Calculated properties

Compound, Space group, Functional, Result
Li3Mn2RhP3, P4/nmm, DFT-r2SCAN, volume of the conventional unit cell (18 atoms) 285.5 Å³; volume per atom 15.86 Å³
ScTe, P4/nmm, DFT (LDA), volume of the conventional unit cell 93.41 Å³; number of atoms in the cell 4
Mo₂GaC, R3m, DFT-HSE06, cell volume (hexagonal axes) 156.0 Å³; number of formula units Z 3; volume per atom 13.00 Å³
Ni₂BH, I4/mcm, DFT-r2SCAN, unit cell volume (16 atoms) 112.5 Å³
AgCo₄MnTe₇Se, R3m, MACE-MPA-0 (machine-learned potential), "volume of the conventional unit cell (hexagonal axes, Z = 3) 952.4 Å³"
BaSr3Cd4In4, Pm, DFT-r2SCAN, unit cell volume 361.9 Å³; number of formula units Z 1; volume per atom 30.16 Å³
Mo2RuTe4, P-1, DFT-PBEsol, unit cell volume 341.9 Å³; number of atoms in the cell 14
La2CCl, R-3m, DFT-r2SCAN, unit cell volume (hexagonal axes) 284.2 Å³; number of atoms in the cell 12; volume per atom 23.68 Å³